Calculated properties

Within r²SCAN, Zr2TiGe in Cmcm is found to have a cell volume of 304.1 Å³ and a number of formula units Z of 4.
Cs3LiPa3Se8 in R-3m, #166 was studied in r2SCAN+rVV10, where its cell volume (hexagonal axes, 45 atoms) equals 1552 Å³.
Lu4Ta12O35S in Cm, #8 was studied in HSE, where its cell volume equals 1283 Å³, its number of formula units Z equals 2 and its volume per atom equals 12.34 Å³.
Within r²SCAN, omega-Ti is found to have a cell volume (3 atoms) of 51.04 Å³.
Ni2SnAs in Pmmn, #59 was studied in r²SCAN, where its cell volume equals 123.2 Å³ and its number of atoms in the cell equals 8.
Within r2SCAN+D3(BJ)-ATM, AgSn in I4/m is found to have a cell volume (Z = 8) of 354.6 Å³ and a volume per atom of 22.16 Å³.
orthorhombic tridymite (SiO2) in C222_1, #20 was studied in PET-OMat-S (machine-learned potential), where its cell volume (Z = 8) equals 375.1 Å³ and its volume per atom equals 15.63 Å³.
Within PET-MAD-S 1.6 (machine-learned potential), Ga5AlN3As3 in Cm, #8 is found to have a cell volume of 389.6 Å³ and a number of atoms in the cell of 24.
Within r2SCAN+D3(BJ), ScHTeSe in Cmc2_1, #36 is found to have a cell volume of 378.5 Å³ and a number of atoms in the cell of 16.
NaS2F2 in C2/m, #12 was studied in WC, where its cell volume (Z = 2) equals 160.2 Å³.
Na3Nd2DySe6 in C2/m was studied in r2SCAN+rVV10, where its cell volume equals 630.0 Å³ and its number of formula units Z equals 2.
HfZr3N4 in Fmmm was studied in PET-MAD-S 1.6 (machine-learned potential), where its cell volume equals 385.0 Å³, its number of formula units Z equals 4 and its volume per atom equals 12.03 Å³.
GeSi2C2Sn in Cm was studied in GGA-PBE, where its cell volume equals 185.6 Å³ and its number of atoms in the cell equals 12.
Zn3HgSe4 in Cm, #8 was studied in GGA-PBEsol, where its cell volume equals 381.8 Å³ and its number of formula units Z equals 2.
Within OFR2, InB3PSb3 in Pmm2, #25 is found to have a cell volume (8 atoms) of 163.4 Å³.
BiSbSe2Te in P2/m was studied in PBE+D3(BJ), where its cell volume (Z = 2) equals 289.8 Å³ and its volume per atom equals 28.98 Å³.
Sn3SSe2 in Cmmm was studied in GGA-PBEsol, where its cell volume (24 atoms) equals 613.3 Å³.
Sn2Te5 in C2/m, #12 was studied in PET-MAD-S 1.6 (machine-learned potential), where its cell volume (Z = 2) equals 511.3 Å³ and its volume per atom equals 36.52 Å³.
NiZr7Te14 in P3 was studied in r²SCAN, where its cell volume (22 atoms) equals 697.8 Å³.
Within LDA, Pt4Se3S in I-42m is found to have a cell volume (16 atoms) of 320.2 Å³ and a volume per atom of 20.01 Å³.
Within r²SCAN, Cu2BeGeS4 in I-42m, #121 is found to have a cell volume (16 atoms) of 274.2 Å³.
Within SevenNet-0+D3(BJ) (machine-learned potential), Bi3AsSe6 in R3m, #160 is found to have a cell volume (hexagonal axes, 30 atoms) of 804.7 Å³.
InAu3O2 in R-3m, #166 was studied in SevenNet-l3i5 (machine-learned potential), where its cell volume (hexagonal axes) equals 326.3 Å³, its number of atoms in the cell equals 18 and its volume per atom equals 18.13 Å³.
CH9Cl2N5 in P2_1/c, #14 was studied in r2SCAN+rVV10, where its cell volume (68 atoms) equals 658.9 Å³.
cubic BN was studied in rev-vdW-DF2, where its cell volume (8 atoms) equals 47.46 Å³.
Within PET-OMat-S (machine-learned potential), Sc5PtIn4 in P4/mmm, #123 is found to have a cell volume (Z = 1) of 217.8 Å³.
lonsdaleite Si was studied in EDIP (force field), where its cell volume equals 80.09 Å³ and its number of atoms in the cell equals 4.
Eu2Y3P4 in R-3m was studied in r²SCAN, where its cell volume (hexagonal axes) equals 709.3 Å³ and its number of formula units Z equals 3.
BaZr4N6 in P2_1/m, #11 was studied in r²SCAN, where its cell volume (22 atoms) equals 342.1 Å³.
Pb2SeTe in C2/m, #12 was studied in rev-vdW-DF2, where its cell volume (16 atoms) equals 501.7 Å³.
TaCo3Ga2 in P-3m1, #164 was studied in r²SCAN, where its cell volume (Z = 1) equals 75.06 Å³ and its volume per atom equals 12.51 Å³.
Within N12, Nb2AuAl3 in R-3m is found to have a cell volume (hexagonal axes, 18 atoms) of 281.1 Å³.